Q: What does r2SCAN+rVV10 give for Ag(001) on La-ended La2SiO5(010) (X1 oxyorthosilicate structure)?
A: The separation between the metal and substrate slabs is 2.43 Å.